With r2SCAN meta-GGA, we obtain for cubic Sn4P3S (No. 221) a D_calc of 5.63 g/cm^3, an energy relative to the most stable decomposition products of 61 meV atom⁻¹ and a DOS at the Fermi level of 0.39 per eV per atom.
Calculations on rhombohedral FeF4 (No. 148) with DFT (PBE) yield a D_calc of 3.02 g/cm^3, an energy relative to the most stable decomposition products of 8 meV atom⁻¹ and a crystal binding energy relative to isolated atoms of 3.84 eV/atom.
Calculations on tetragonal CsCdTl3 (No. 119) with r2SCAN meta-GGA yield a D_calc of 8.06 g/cm^3, an energy relative to the most stable decomposition products of 52 meV atom⁻¹, a crystal binding energy relative to isolated atoms of 1.68 eV/atom and a DOS at the Fermi level of 0.58 per eV per atom.
With r2SCAN meta-GGA, we obtain for Zn3GaRhO6 (R3m) a D_calc of 6.27 g/cm^3, an energy relative to the most stable decomposition products of 32 meV atom⁻¹ and a crystal binding energy relative to isolated atoms of 4.27 eV/atom.
With r2SCAN+rVV10, we obtain for double perovskite Ba2MgTeO6 a D_calc of 6.52 g/cm^3, an energy relative to the most stable decomposition products of -91 meV atom⁻¹ and a crystal binding energy relative to isolated atoms of 5.19 eV/atom.
With r2SCAN+U, we obtain for orthorhombic CrRuO4 (No. 65) a D_calc of 5.93 g/cm^3 and a DOS at the Fermi level of 0.34 per eV per atom.
Calculations on rhombohedral LiGeCl3 (No. 161) with r2SCAN meta-GGA yield a D_calc of 2.71 g/cm^3, an energy relative to the most stable decomposition products of 72 meV atom⁻¹ and a crystal binding energy relative to isolated atoms of 3.18 eV/atom.
Calculations on monoclinic CsTcCl5 (No. 12) with r2SCAN+rVV10 yield a D_calc of 3.57 g/cm^3, an energy relative to the most stable decomposition products of 94 meV atom⁻¹ and a crystal binding energy relative to isolated atoms of 3.43 eV/atom.
With r2SCAN meta-GGA, we obtain for hexagonal ScReC2 (No. 194) a D_calc of 9.90 g/cm^3, an energy relative to the most stable decomposition products of 1 meV atom⁻¹, a crystal binding energy relative to isolated atoms of 7.15 eV/atom and a DOS at the Fermi level of 0.05 per eV per atom.
Calculations on tetragonal RuGa2Sn (No. 136) with r2SCAN meta-GGA yield a D_calc of 7.93 g/cm^3, an energy relative to the most stable decomposition products of 174 meV atom⁻¹, a crystal binding energy relative to isolated atoms of 3.96 eV/atom and a DOS at the Fermi level of 0.21 per eV per atom.
Calculations on HgTe (P63/mmc) with r2SCAN+D4 yield a D_calc of 9.64 g/cm^3, an energy relative to the most stable decomposition products of 180 meV atom⁻¹ and a DOS at the Fermi level of 0.43 per eV per atom. In experiments on HgTe (F-43m), the density is 8.081 g/cm³ (single crystal, 290 K).
Calculations on monoclinic Ca2N2(CN2) (No. 12) with r2SCAN meta-GGA yield a D_calc of 2.56 g/cm^3, an energy relative to the most stable decomposition products of 16 meV atom⁻¹, a crystal binding energy relative to isolated atoms of 5.26 eV/atom and a DOS at the Fermi level of 0.18 per eV per atom.
With r2SCAN meta-GGA, we obtain for monoclinic Na3CeBiO5 (No. 12) a D_calc of 5.65 g/cm^3, an energy relative to the most stable decomposition products of 35 meV atom⁻¹ and a crystal binding energy relative to isolated atoms of 4.54 eV/atom.
Calculations on orthorhombic K2NaGaAs2 (No. 72) with rev-vdW-DF2 yield a D_calc of 3.26 g/cm^3 and an energy relative to the most stable decomposition products of -51 meV atom⁻¹. Measurements on it find a density of 3.25 g/cm³ (X-ray density).
With r2SCAN meta-GGA, we obtain for cubic Hf4Ir7Ge6 (No. 229) a D_calc of 15.28 g/cm^3, an energy relative to the most stable decomposition products of -39 meV atom⁻¹, a crystal binding energy relative to isolated atoms of 6.59 eV/atom and a DOS at the Fermi level of 0.19 per eV per atom.
Calculations on ramsdellite TiO2 with r2SCAN+rVV10 yield a D_calc of 3.98 g/cm^3, an energy relative to the most stable decomposition products of 63 meV atom⁻¹ and a crystal binding energy relative to isolated atoms of 6.86 eV/atom. In the lab, it shows a density of 3.87 g/cm³ (TiO2-R (ramsdellite)). In the lab, TiO2 (phase not stated) shows a cohesive energy of 6.45 eV per atom (heats of formation).
With r2SCAN meta-GGA, we obtain for PbSn2 (I41/amd) a D_calc of 6.56 g/cm^3, an energy relative to the most stable decomposition products of 88 meV atom⁻¹, a crystal binding energy relative to isolated atoms of 3.02 eV/atom and a DOS at the Fermi level of 0.12 per eV per atom.
Calculations on rhombohedral Lu2Th3C (No. 166) with r2SCAN meta-GGA yield a D_calc of 11.20 g/cm^3, an energy relative to the most stable decomposition products of 31 meV atom⁻¹, a crystal binding energy relative to isolated atoms of 5.89 eV/atom and a DOS at the Fermi level of 0.91 per eV per atom.
With r2SCAN meta-GGA, we obtain for Na4Mg3Te (P321) a D_calc of 1.77 g/cm^3, an energy relative to the most stable decomposition products of 193 meV atom⁻¹, a crystal binding energy relative to isolated atoms of 1.69 eV/atom and a DOS at the Fermi level of 0.26 per eV per atom.
Calculations on LaPd2Ga2 (I4/mmm) with r2SCAN meta-GGA yield a D_calc of 8.27 g/cm^3, a crystal binding energy relative to isolated atoms of 4.40 eV/atom and a DOS at the Fermi level of 0.712 per eV per atom.
With r2SCAN+rVV10, we obtain for monoclinic KBeBO3 (No. 12) a D_calc of 2.51 g/cm^3, an energy relative to the most stable decomposition products of 39 meV atom⁻¹ and a crystal binding energy relative to isolated atoms of 5.91 eV/atom.
With r2SCAN+rVV10, we obtain for NiAs-type MgPo (No. 194) a D_calc of 6.80 g/cm^3 and a crystal binding energy relative to isolated atoms of 2.85 eV/atom. As measured, it has a density of 6.7 g/cm³ (NiAs type, calculated from lattice parameters).
With r2SCAN meta-GGA, we obtain for tetragonal BaTiO3 a D_calc of 5.97 g/cm^3, an energy relative to the most stable decomposition products of -39 meV atom⁻¹ and a crystal binding energy relative to isolated atoms of 6.46 eV/atom. Measurements on BaTiO3 (P4mm) find a density of 6 g/cm³ (perovskite, approximate).
Calculations on hexagonal LaB2 (No. 191) with DFT (PBEsol) yield a D_calc of 6.68 g/cm^3 and a DOS at the Fermi level of 0.63 per eV per atom.
With r2SCAN+rVV10, we obtain for tetragonal AgVF4 (No. 109) a D_calc of 4.74 g/cm^3 and a crystal binding energy relative to isolated atoms of 4.46 eV/atom.
Calculations on tetragonal AgCu5S4 (No. 81) with r2SCAN meta-GGA yield a D_calc of 5.71 g/cm^3, a crystal binding energy relative to isolated atoms of 3.64 eV/atom and a DOS at the Fermi level of 0.80 per eV per atom.
Calculations on W9Ir9B2 (Pmm2) with DFT (PBE) yield a D_calc of 19.75 g/cm^3, a crystal binding energy relative to isolated atoms of 7.99 eV/atom and a DOS at the Fermi level of 0.48 per eV per atom.
With r2SCAN+rVV10, we obtain for monoclinic AgCuO2 (No. 12) a D_calc of 7.28 g/cm^3, an energy relative to the most stable decomposition products of 32 meV atom⁻¹, a crystal binding energy relative to isolated atoms of 3.77 eV/atom and a DOS at the Fermi level of 0.15 per eV per atom.
With r2SCAN+rVV10, we obtain for KVMoO6 (P-1) a D_calc of 3.62 g/cm^3, an energy relative to the most stable decomposition products of 5 meV atom⁻¹ and a crystal binding energy relative to isolated atoms of 5.59 eV/atom.
With r2SCAN meta-GGA, we obtain for monoclinic CsNaSn2 (No. 15) a D_calc of 4.03 g/cm^3, an energy relative to the most stable decomposition products of 11 meV atom⁻¹ and a crystal binding energy relative to isolated atoms of 2.42 eV/atom.
With r2SCAN+rVV10, we obtain for monoclinic CsBi2BS5 (No. 11) a D_calc of 5.24 g/cm^3, an energy relative to the most stable decomposition products of 5 meV atom⁻¹ and a crystal binding energy relative to isolated atoms of 3.77 eV/atom.
Calculations on cubic RbNiCl3 (No. 221) with r2SCAN+U+rVV10 yield a D_calc of 3.68 g/cm^3.